DFT results

crystal & space group & theory & highest phonon energy [meV] \\
\hline
ordered W$_{0.75}$Mo$_{0.25}$ & Fm$\bar{3}$m & r2SCAN & 31 \\
GaPtZr & P$\bar{6}$2c & r2SCAN & 30 \\
Ga$_{7}$Ni$_{2}$Y$_{3}$ & Cmmm & r2SCAN & 36 \\
Pt$_{5}$MgP & P4/mmm & PBEsol + spin-orbit coupling & 43 \\